Formula & Symmetry & Theory & Result \\
\hline
Ag2CuHgF6 & P2_1/c & r²SCAN+U & unit-cell volume (Z = 2) 280.6 Å³ \\
SrGe2Sb2 & R-3m & DFT-LDA & cell volume V (hexagonal axes, 15 atoms) 405.9 Å³ \\
YInBN3 & I4mm & PET-OMat-S (machine-learned potential) & volume of the conventional unit cell (12 atoms) 158.0 Å³ \\
beta-trilithium nitride & - & DFT (PBEsol) & cell volume 67.41 Å³; number of atoms in the cell 8 \\
Ga5AlPSb5 & P3m1 & PET-OMat-S (machine-learned potential) & cell volume 342.4 Å³; number of formula units Z 1; volume per atom 28.53 Å³ \\
YInTa2O8 & P2 & SevenNet-0 (machine-learned potential) & unit cell volume (Z = 1) 154.9 Å³ \\
GaAl4N2As3 & R3m & r2SCAN meta-GGA & volume of the unit cell (hexagonal axes) 529.5 Å³; number of formula units Z 3 \\
CaWSe2O2 & I41 & PET-OMAD-S (machine-learned potential) & cell volume V (Z = 4) 464.9 Å³ \\
TiNbS4 & R-3m & DFT (PBEsol) & unit-cell volume (hexagonal axes, Z = 3) 285.6 Å³ \\
MgTaN2 & R-3m & SG4 & volume of the conventional unit cell (hexagonal axes, 12 atoms) 123.0 Å³; volume per atom 10.25 Å³ \\
LaCuS2 & Pmma & DFT (PBEsol) & cell volume 190.6 Å³; number of formula units Z 2 \\
rock salt vanadium mononitride & Fm-3m & GFN1-xTB (tight binding) & cell volume V 66.66 Å³; number of formula units Z 4 \\
GeSb2Te4 & I-4m2 & CHGNet 0.3.0 (machine-learned potential) & unit-cell volume 453.8 Å³; number of formula units Z 2 \\
Y2MnRu2 & Immm & r2SCAN meta-GGA & volume of the unit cell 201.8 Å³; number of formula units Z 2 \\
NaAg2GaCl6 & R3 & DFT (PBEsol) & volume of the conventional unit cell (hexagonal axes, Z = 3) 668.3 Å³; volume per atom 22.28 Å³ \\
LiZrIrSn & F-43m & DFT-LDA & volume of the unit cell 257.3 Å³; number of formula units Z 4; volume per atom 16.08 Å³ \\
Hf3P2SeS2 & Amm2 & PET-OMat-S (machine-learned potential) & conventional cell volume (Z = 2) 320.5 Å³ \\
Li2PtGe2 & R-3m & DFT (PBEsol) & unit cell volume (hexagonal axes) 212.4 Å³; number of formula units Z 3 \\
Sc3Au2Zn4 & C2/m & DFT (PBEsol) & unit cell volume (Z = 2) 308.2 Å³ \\
HfWRuC & P-6m2 & WC & unit cell volume (8 atoms) 109.4 Å³ \\
Cu2AuIn4 & C2/m & SevenNet-l3i5 (machine-learned potential) & volume of the unit cell (Z = 2) 301.7 Å³ \\
Li3TlTe3 & Pm-3m & DFT (PBE) & volume of the conventional unit cell 218.7 Å³; number of formula units Z 1 \\
Pb3Nb2O8 & R-3m & TM & unit-cell volume (hexagonal axes) 619.4 Å³; number of atoms in the cell 39 \\
TiMnSn2O8 & Immm & r2SCAN meta-GGA & volume of the conventional unit cell 263.1 Å³; number of atoms in the cell 24; volume per atom 10.96 Å³ \\
monoclinic potassium hexachlororhenate(IV) & - & r2SCAN meta-GGA & cell volume (Z = 2) 486.9 Å³ \\
Fr6O2IBr & P-6m2 & PET-MAD-S 1.6 (machine-learned potential) & cell volume V (10 atoms) 431.1 Å³ \\
NbVW & I4mm & SCAN+rVV10 & volume of the conventional unit cell (Z = 2) 92.49 Å³; volume per atom 15.42 Å³ \\
AuGeTe & Pmn2_1 & r²SCAN+rVV10 & unit cell volume (6 atoms) 153.5 Å³ \\
Cu2InO4 & I4_1/a & MACE-MPA-0 (machine-learned potential) & cell volume 302.3 Å³; number of atoms in the cell 28 \\
LiGe2 & R-3m & PET-OMat-S (machine-learned potential) & unit cell volume (hexagonal axes) 179.4 Å³; number of atoms in the cell 9; volume per atom 19.93 Å³ \\
NdIr2Si2 & I4/mmm & r2SCAN meta-GGA & unit cell volume 170.7 Å³; number of formula units Z 2; volume per atom 17.07 Å³ \\
In3AlP2As2 & Pmm2 & PET-OMAD-S (machine-learned potential) & unit cell volume 202.9 Å³; number of atoms in the cell 8 \\